Zn3AsI3 [Pm]
functional: r2SCAN
average distance from the As site to its 4 nearest neighbors: 2.385 Å